Formula, Space group, System, Functional, Result
Ta2O5, Cmmm, +1.2% biaxial strain in the (100) plane, r²SCAN+rVV10, "energy relative to the unstrained cell 6.212 meV/atom; mean in-plane stress, positive in tension 5.946 GPa"
SnSeS, No. 12, T = 300 K, r²SCAN+rVV10, median speed (heat carriers along the best direction) 2.3 km/s; median lifetime (heat carriers along the best direction) 19 ps
CrNaCs₂Br₆, No. 164, -, r²SCAN+U+rVV10, energy above hull 6 meV/atom; density 4.20 g/cm³
LuAlO3, I4/mcm, -, DFT (r2SCAN), distance to the next valence band 0.00 eV